Formula & Symmetry & Method & Constant-volume heat capacity (Cv, 50 K) [J/(mol K)] & Constant-volume heat capacity (Cv, 100 K) [J/(mol K)] & Constant-volume heat capacity (Cv, 200 K) [J/(mol K)] & Constant-volume heat capacity (Cv, 298 K) [J/(mol K)] & Constant-volume heat capacity (Cv, 600 K) [J/(mol K)] & Constant-volume heat capacity (Cv, 1000 K) [J/(mol K)] & lab value \\
\hline
RuLu$_6$O$_{12}$ & No. 148 & r2SCAN meta-GGA & 76 & 173 & 310 & 380 & 446 & 464 & - \\
MnP-type nickel germanide (NiGe) & - & r2SCAN meta-GGA & 10.2 & 28.8 & 42.6 & 46.4 & 49.0 & 49.6 & - \\
FeMnSi$_2$O$_6$ & No. 15 & r2SCAN+U & 24 & 68 & 131 & 169 & 220 & 237 & - \\
calcium thioaluminate (CaAl$_2$S$_4$) & No. 62 & r2SCAN meta-GGA & 25.2 & 74.9 & 130.9 & 151.9 & 168.0 & 172.2 & - \\
Na(C2H5O2N)(NO3) & Cc & r2SCAN meta-GGA & 57 & 100 & 142 & 174 & 250 & 303 & - \\
WPb$_2$O$_5$ & No. 12 & r2SCAN meta-GGA & 64.0 & 100.8 & 141.6 & 161.6 & 186.4 & 194.4 & - \\
NiMg$_7$Si$_4$O$_{16}$ & No. 2 & r2SCAN+U & 25 & 134 & 344 & 470 & 619 & 666 & - \\
CaLiAs & No. 62 & r2SCAN meta-GGA & 15.6 & 39.3 & 60.3 & 67.5 & 72.9 & 74.1 & - \\
Ga$_2$FeSe$_4$ & No. 111 & r2SCAN meta-GGA & 56.7 & 112.7 & 153.3 & 164.5 & 172.2 & 173.6 & - \\
Ni$_4$SrO$_8$ & No. 166 & r2SCAN+U & 25 & 68 & 165 & 229 & 295 & 313 & - \\
InS & C2/m & r2SCAN+rVV10 & 16.4 & 30.2 & 42.6 & 46.4 & 49.0 & 49.6 & InS (Pnnm): heat capacity = 48.1 J/(mol K) (298 K) \\
tantalum(V) oxide (Ta$_2$O$_5$) & No. 12 & r2SCAN+rVV10 & 21.7 & 59.5 & 107.8 & 132.3 & 160.3 & 168.7 & Ta2O5 (phase not stated): heat capacity = 135.1 J/(mol K) (298 K) \\